compound & space group & theory & E$_{hull}$ [meV/atom] & E$_{coh}$ [eV per atom] & DOS at E$_{F}$ [per eV per atom] & bare Sommerfeld coefficient [mJ/(mol K²)] & density [g/cc] \\
\hline
MgCuGe & I4/mmm & DFT (r2SCAN) & 35 & 3.33 & 0.24 & 1.68 & 5.40 \\
GaInMgCa & F$\bar{4}$3m & DFT (r2SCAN) & 112 & 2.60 & 0.22 & 2.04 & 4.44 \\
Al$_{3}$Ni$_{2}$Y & Cmcm & DFT (r2SCAN) & 45 & 4.67 & 0.42 & 6.00 & 4.99 \\
Y2Pd4InGe3 & P-4m2 & DFT (r2SCAN) & 57 & 4.66 & 0.49 & 11.5 & 8.19 \\